First-principles data

r²SCAN+rVV10 predicts that ordered Rb₀.₅Na₀.₅InI₄ in P-3 has an energy above hull of 15 meV/atom, a cohesive energy of 2.52 eV/atom, a density of 4.34 g/cm³ and a formation energy with spin-orbit coupling of -0.933 eV/atom.
r²SCAN+D3(BJ) gives the point defect V_{P}× (site 3 of 4) in P in Amm2 (24-atom cell) a mean outward shift of the defect site's first shell of neighbours of -0.274 Å and a largest shift of a host atom of 0.852 Å.
r²SCAN predicts that Zr₆AuSb₂ in P-62m has a permittivity at 633 nm (ε1) of 2.5 and a permittivity at 633 nm (ε2) of 21.
HSE06 with spin-orbit coupling where it matters gives ZnAlAsSe in R3m (carriers: electrons) a mean electron mass of 0.15 m_e.
r²SCAN+rVV10 with HSE06 band edges predicts that the Fd-3m Si(110)/I-42d AgInTe₂(110) interface has a valence offset (film less substrate) of 0.203 eV and a conduction offset (film less substrate) of 0.522 eV.
r²SCAN+rVV10 gives C2H4NaO6P in P2/c an exfoliation energy of 38.5 meV/Å², an exfoliation energy of 54 meV/atom, an exfoliation energy without relaxing the layer of 51.1 meV/Å² and a layer ionisation energy of 6.51 eV.
PBEsol+DMFT gives CrRuBr6 in C2/m a largest lasting moment of a d shell in the paramagnet of 3.921 μB and a largest instantaneous moment of a d shell of 4.031 μB.
PBEsol predicts that BeCd2Zn2Te5 in R3m has an energy of formation of -0.33 eV/atom.
r²SCAN gives Hf₂ZrNi₄Bi₄ in I-42m a mean electron mass of 0.80 m_e.
HSE06+SOC predicts that conduction electrons in La₃Mg₂Sb₃O₁₄ in R-3m has a Seebeck coefficient at 600 K (doping 1e+18 per cm³) of -468 μV/K, a Seebeck coefficient at 600 K (doping 1e+19 per cm³) of -274 μV/K and a Seebeck coefficient at 600 K (doping 1e+20 per cm³) of -107 μV/K.
r²SCAN predicts that La₃S₄ in I-43d has an energy of formation of -2.47 eV/atom. As measured, La3S4 (I-43d) has a formation enthalpy of -401 kcal/mol, or -2.48 eV/atom (298 K).
r²SCAN predicts that arsenopyrite-type RhP2 in P21/c has a band edge's slope at 300 K (conduction edge at a fixed lattice) of -0.18 meV/K, a band edge's zero point shift (conduction edge at a fixed lattice) of -40 meV and a band edge's shift at 300 K (conduction edge at a fixed lattice) of -72 meV.
LDA predicts that the (10-10) surface plane of Sc₆FeSe₂ in P-62m (12.7 Å film) (remark: doubtful: it includes the strain energy of another functional's geometry) has a surface energy of 0.90 J/m2.
r²SCAN+rVV10 with HSE06 band edges gives the point defect Br_{S} in 2H-MoS₂ in P6₃/mmc (in the growth that favours it most) a formation energy with Fermi level in mid gap of 1.33 eV.
r²SCAN+rVV10 gives Rb(O₂)₄ in C2/m a net moment of 0.33 μB/atom.
r²SCAN predicts that BaO₂ in C2/c has a mean on site force constant (Ba) of 105 N/m and a mean on site force constant (O) of 175 N/m.
BEEF-vdW predicts that the point defect Si_{P} in RbAlPH in P6₃mc (1 in 18) (remark: doubtful: it includes the strain energy of another functional's geometry) has a substitution energy of 2.41 eV.
HSE06+D3 gives GeH3Cl in Cmc21 (+2% biaxial strain in the (001) plane, other dimensions held) (remark: doubtful) a hole mass (harmonic mean over directions) of 1.641 m_e.
r²SCAN gives ordered Zr₀.₅Ti₂.₅Zn₂ in P4/mmm (remark: metallic, and in good metals electrons carry most of the heat) a bulk over shear modulus of 2.03, a longitudinal sound speed of 5.71 km/s, a transverse sound speed of 3.11 km/s, a mean sound speed of 3.47 km/s, a Debye temperature of 407 K and a minimum lattice thermal conductivity of 1.0 W/(m K).
HSE06 gives CsNaPtBr6 in P312 a calculated band gap of 2.93 eV.
r²SCAN predicts that Ti₂Pd₂Pt in Cmcm has a states at the Fermi level of 0.60 per eV per atom.
MS-B86bl gives the (100) surface plane of Ta₂Nb₄CN₅ in C2/m (16.9 Å film) a work function of 3.42 eV.
r²SCAN gives GaTaO4 in C2/m a shear modulus of 71 GPa and a Young's modulus of 191 GPa.
r²SCAN gives Dy₄O₄Se₃ in Amm2 an energy of formation of -3.15 eV/atom.
r²SCAN gives HfZr₂Ni₄Bi₂Sb₂ in I-42m a vibrational free energy (50 K) of 29 meV/atom, a vibrational free energy (100 K) of 25 meV/atom, a vibrational free energy (200 K) of 6 meV/atom, a vibrational free energy (298 K) of -25 meV/atom, a vibrational free energy (600 K) of -161 meV/atom and a vibrational free energy (1000 K) of -402 meV/atom.
r²SCAN predicts that Sc₅Rh₄Cu in P4/mmm has an elastic constant (C11) of 236 GPa, an elastic constant (C12) of 81.6 GPa, an elastic constant (C13) of 93.1 GPa, an elastic constant (C33) of 215 GPa, an elastic constant (C44) of 56.2 GPa and an elastic constant (C66) of 52.3 GPa.
HSE06 gives Rb₃Tl₂AgCl₆ in C2/m a calculated least direct gap of 4.53 eV, a calculated band gap with spin-orbit coupling of 4.33 eV and a calculated least direct gap with spin-orbit coupling of 4.36 eV.
r²SCAN shifted to the HSE06 gap gives SrIr2As2 in P3221 a refractive index at 589 nm (across c) of 4.66 and a refractive index at 589 nm (along c) of 3.35.
HSE06 predicts that Sn₅TeSe₅ in C2/m has a calculated band gap of 0.00 eV.
PBEsol predicts that Fe₂PdAl₂B₂ in Cmmm (-2.4% biaxial strain in the (001) plane, other dimensions held) has a mean distance to the nearest neighbour of 2.092 Å, a shortest distance from Pd to its first shell of neighbours of 2.578 Å and a longest distance from Pd to its first shell of neighbours of 2.815 Å.
r²SCAN predicts that LaAgAl in Imm2 has a states at the Fermi level per eV per atom of its element (La 5d) of 0.90, a states at the Fermi level per eV per atom of its element (La 4f) of 0.068, a states at the Fermi level per eV per atom of its element (Ag 4d) of 0.044 and a states at the Fermi level per eV per atom of its element (Al 3p) of 0.34.
r²SCAN+U predicts that cubic Co₃O₄ (at 600 K) has a frequency below which heat is carried in 100 nm grains (50%) of 133 cm-1 and a frequency below which heat is carried in 100 nm grains (90%) of 320 cm-1.